DFT results

Calculations on triclinic BaCa8AsP5 in P1, no. 1 with HSE06 hybrid DFT (remark: doubtful: it includes the strain energy of another functional's geometry) yield a formation energy referenced to the R-3 phases of BaCa8As6 and BaCa8P6 of 1.119 meV atom⁻¹.